First-principles data

Co7 Hf2 (Fmmm); DFT-r2SCAN; total spin moment 9.76 μB/formula unit
Co3 Ni7 Pd1 Pt1 (Pmmm); PBEsol+SOC (remark: another spin order may be lower); total spin moment 10.18 μB/formula unit
C1 N5 Zr3 (R3m); DFT-r2SCAN (remark: the magnetic order is undecided); total spin moment 1.00 μB/formula unit
Ca3 Ga1 O1 (Pm3̄m); DFT-PBEsol (remark: the magnetic order is undecided); total spin moment 0.39 μB/formula unit
Cu1 Hg1 O4 Ra2 (P4/mmm); DFT-r2SCAN; total spin moment 0.00 μB/formula unit
YNiO3 (Pbcm); DFT-r2SCAN (remark: the magnetic order is undecided); total spin moment 0.00 μB/formula unit
Co1 Ni2 Pt1 (P2/m); r2SCAN+rVV10 (remark: another spin order may be lower); total spin moment 3.85 μB/formula unit
B4 Mn2 Mo1 (Immm); DFT-r2SCAN; total spin moment 4.02 μB/formula unit
B2 Fe1 Ti1 W1 (Cmmm); DFT-r2SCAN; total spin moment 0.00 μB/formula unit
Co4 In1 S8 (F4̄3m); DFT-r2SCAN; total spin moment 0.95 μB/formula unit
discandium trisulfide (Immm); r2SCAN+rVV10; total spin moment 0.00 μB/formula unit
Co1 O4 V1 (I4₁md); r2SCAN+U; total spin moment 0.00 μB/formula unit
B2 Be1 O6 Th1 (Pca2₁); DFT-r2SCAN; total spin moment 0.00 μB/formula unit
ZrW2O8 (P-31c); DFT-r2SCAN; total spin moment 0.00 μB/formula unit
Co8 Mo1 V1 (P4/m); AM05 (remark: doubtful; another spin order may be lower); total spin moment 8.58 μB/formula unit
Ge1 O4 W1 (Pnna); DFT-r2SCAN; total spin moment 0.00 μB/formula unit
matlockite-type strontium fluoride iodide; r2SCAN+rVV10; total spin moment 0.00 μB/formula unit
Hf6 N7 U2 (Fm3̄m); DFT-r2SCAN; total spin moment 0.00 μB/formula unit
monoclinic sodium manganese(III) oxide; r2SCANh; total spin moment 0.00 μB/formula unit
Fe1 Ga2 Ti2 (P4/mbm); DFT-r2SCAN (remark: another spin order may be lower); total spin moment 1.21 μB/formula unit
Gd1 O8 P2 Rb3 (P3̄m1); DFT-r2SCAN; total spin moment 7.0 μB/formula unit
Ra1 S1 Se2 (P4̄2₁m); r2SCAN+rVV10; total spin moment 0.00 μB/formula unit
rutile molybdenum(IV) oxide; DFT-PBE; total spin moment 1.87 μB/formula unit
Co4 Ni2 Pd3 (Immm); DFT-r2SCAN (remark: another spin order may be lower); total spin moment 10.15 μB/formula unit